Calculated properties

* ZnBeSe$_2$, (010) thin film, ~8 Å slab cut parallel to the {110} planes of the cubic parent structure: WC calculated band gap 2.6 eV